Computed values

Q: What does r2SCAN+U shifted to the HSE06 gap give for Tl3Fe2PaO6 (P-3m1)?
A: The static index of refraction (electronic only) is 2.33, the electronic dielectric constant is 5.42, the optical constant n at 589 nm is 2.63, the birefringence in the long-wavelength limit is 0.336, the birefringence value (Δn) at λ = 589 nm is 0.719 and the energy at which direct absorption first reaches 1 per micrometre is 2.52 eV.

Q: What does DFT-r2SCAN give for AuTi$_{2}$V (P4$_{2}$/mmc)?
A: The elastic stiffness constant C$_{11}$ is 272 GPa, the elastic stiffness constant C$_{12}$ is 93.5 GPa, the elastic stiffness constant C$_{13}$ is 77.1 GPa, the elastic stiffness constant C$_{33}$ is 282 GPa, the elastic stiffness constant C$_{44}$ is 67.6 GPa and the elastic stiffness constant C$_{66}$ is 64.3 GPa.

Task: estimate the r2SCAN with HSE06 band edges result for S$_{O}$ in alpha-Li$_{2}$O.
Answer: emission FWHM at 300 K for electron capture in charge state +1 0.65 eV

Task: estimate the DFT-r2SCAN result for a (20-21)-oriented ReSc$_{2}$Tc$_{3}$ surface (P6$_{3}$/mmc).
Answer: surface energy γ 2.55 J/m2

Q: What does DFT-r2SCAN give for ZrCo2Al5 (I4/mmm)?
A: The Fermi-level DOS projected onto Zr 4d orbitals (per eV per Zr atom) is 0.81, the Fermi-level DOS projected onto Co 3d orbitals (per eV per Co atom) is 0.67 and the Fermi-level DOS projected onto Al 3p orbitals (per eV per Al atom) is 0.15.

Q: What does DFT-r2SCAN give for MgTi3N4 (Cmmm)?
A: The elastic stiffness constant C$_{11}$ is 517 GPa, the elastic stiffness constant C$_{12}$ is 135 GPa, the elastic stiffness constant C$_{13}$ is 123 GPa, the elastic stiffness constant C$_{22}$ is 529 GPa, the elastic stiffness constant C$_{23}$ is 123 GPa and the elastic stiffness constant C$_{33}$ is 544 GPa.

Task: estimate the DFT-r2SCAN result for Mg11In9Ga4 (Cmmm).
Answer: Fermi-level DOS projected onto In 5s orbitals (per eV per In atom) 0.11, Fermi-level DOS projected onto In 5p orbitals (per eV per In atom) 0.38, Fermi-level DOS projected onto Ga 4s orbitals (per eV per Ga atom) 0.10 and Fermi-level DOS projected onto Ga 4p orbitals (per eV per Ga atom) 0.41

Task: estimate the DFT-r2SCAN result for Ga$_{2}$S$_{2}$Se$_{2}$Zn (C2) (temperature: 300 K).
Answer: phonon thermal conductivity 11 W/(m·K), lattice thermal conductivity κ$_{l}$ in the absence of isotopic disorder 11 W/(m·K), lattice thermal conductivity at a grain size of 100 nm 4.8 W/(m·K), lattice thermal diffusivity α$_{L}$ 6.3 mm²/s, volumetric heat capacity at constant volume 1.68 MJ/(m³ K) and heat-capacity-weighted phonon–phonon linewidth in per cent of frequency 1.0

Q: What does r2SCAN+rVV10 with HSE06 band edges give for Pm-3m VIr3(100) on P-43m Cu3VS4(100), fit 2 (remark: this method failed a lab check: a barrier's change between two metals on one substrate)?
A: The electron Schottky barrier is 0.704 eV and the hole Schottky barrier is 1.30 eV.

Task: estimate the DFT-r2SCAN result for Sr2Au6InGa (C2/m).
Answer: volume-normalised absorption cross-section of a small spherical particle in water over 400–700 nm 27 μm²/μm³ and volume-normalised absorption cross-section of a small spherical particle in water over 700–1350 nm 3.8 μm²/μm³

Task: estimate the DFT-r2SCAN result for Ba2NiAu6Ge (R-3m).
Answer: Fermi-level DOS projected onto Ba 5d orbitals (per eV per Ba atom) 0.42, Fermi-level DOS projected onto Ni 3d orbitals (per eV per Ni atom) 0.70, Fermi-level DOS projected onto Au 5d orbitals (per eV per Au atom) 0.077, Fermi-level DOS projected onto Ge 4s orbitals (per eV per Ge atom) 0.072 and Fermi-level DOS projected onto Ge 4p orbitals (per eV per Ge atom) 0.40

Q: What does DFT-HSE06 give for the S 2p3/2 level in 2H-GaS?
A: The binding energy below the valence band edge is 161.27 eV.